tetragonal zirconium iridium phosphide ZrIr$_5$P [P4/mmm, no. 123] / DFT (PBEsol) / unit cell volume: 103.7 Å³ / number of formula units Z: 1
HfZrGe2O8 [I-4] / MACE-MPA-0 (machine-learned potential) / unit cell volume: 257.2 Å³ / number of atoms in the cell: 24
monoclinic AgGe$_{13}$Si$_{17}$P [Pm, no. 6] / r2SCAN meta-GGA / unit cell volume (32 atoms): 678.7 Å³ / volume per atom: 21.21 Å³
Mn4IrTe5 [P63/mmc] / r2SCAN meta-GGA / unit cell volume: 467.4 Å³ / number of atoms in the cell: 20